Computed values

CuAlTe2 in I-42d
functional: r2SCAN meta-GGA
volume of the unit cell: 438.6 Å³
number of formula units Z: 4

TlAgS in P4/nmm
functional: r2SCAN meta-GGA
unit cell volume: 143.6 Å³
number of formula units Z: 2

PdAu2In4 in R-3m
functional: r2SCAN meta-GGA
unit-cell volume (hexagonal axes, Z = 3): 469.3 Å³
volume per atom: 22.35 Å³

Zr2Ge2PBr in P4mm
functional: DFT (PBE)
conventional cell volume: 114.7 Å³
number of formula units Z: 1

WRuCo6 in P-6m2
functional: DFT (PBE)
unit cell volume: 91.64 Å³
number of atoms in the cell: 8
volume per atom: 11.46 Å³

Ca3YPt4Cd2 in C2
functional: PET-OMAD-S (machine-learned potential)
unit-cell volume (Z = 2): 430.8 Å³

15R-SiC in R3m
functional: revPBE0
unit cell volume (hexagonal axes, 30 atoms): 310.7 Å³

Al2GaBAs4 in Pmm2
functional: PBEsol+D4
unit cell volume (8 atoms): 159.0 Å³
volume per atom: 19.87 Å³